Simulation summary

compound	space group	theory	result
LaYCo2Sn2C	Cm	r²SCAN	density of states at the Fermi energy including spin-orbit interaction 0.55 per eV per atom
LaYbSn	#139	r²SCAN	density of states at the Fermi energy including spin-orbit interaction 1.26 per eV per atom
ScPtSi2	#62	r²SCAN	density of states at the Fermi energy including spin-orbit interaction 0.37 per eV per atom; binding energy per atom relative to free atoms (SOC included) 5.51 eV atom⁻¹
ScTaFe2	#123	r²SCAN	density of states at the Fermi energy including spin-orbit interaction 0.31 per eV per atom; binding energy per atom relative to free atoms (SOC included) 5.17 eV atom⁻¹
Ni5SiTe2	#139	r²SCAN+rVV10	density of states at the Fermi energy including spin-orbit interaction 0.52 per eV per atom
ThPtIn	P-62m	r²SCAN	density of states at the Fermi energy including spin-orbit interaction 0.40 per eV per atom
Cu8Sb	#139	r²SCAN	density of states at the Fermi energy including spin-orbit interaction 0.31 per eV per atom
TlPd2F8	C2/c	r²SCAN	density of states at the Fermi energy including spin-orbit interaction 0.20 per eV per atom